## orthorhombic Cu4In3Sn in Pmm2
r2SCAN meta-GGA results
volume of the conventional unit cell: 141.2 Å³
number of atoms in the cell: 8
volume per atom: 17.65 Å³

## CuAu2NbTe4 in P-42m
r2SCAN+rVV10 results
volume of the conventional unit cell (Z = 1): 227.1 Å³

## vacancy-ordered double perovskite Cs2WCl6
DFT (PBEsol) results
volume of the conventional unit cell (36 atoms): 1043 Å³

## tetragonal Ti2Fe2RhCuAl2 in P-4m2
PET-OMat-S (machine-learned potential) results
volume of the conventional unit cell: 105.1 Å³
number of formula units Z: 1
volume per atom: 13.13 Å³

## rhombohedral SrGeH6 in R-3m
SCAN results
volume of the conventional unit cell (hexagonal axes, 24 atoms): 243.3 Å³
volume per atom: 10.14 Å³

## rhombohedral Ca2Ni6SiP in R-3m
r2SCAN meta-GGA results
volume of the conventional unit cell (hexagonal axes): 457.8 Å³
number of formula units Z: 3
volume per atom: 15.26 Å³

## In2GaBAs4 in I-42m
PBEsol0 results
volume of the conventional unit cell (16 atoms): 352.9 Å³

## LaFeMoC2 in I-4m2
r2SCAN meta-GGA results
volume of the conventional unit cell: 137.1 Å³
number of formula units Z: 2
volume per atom: 13.71 Å³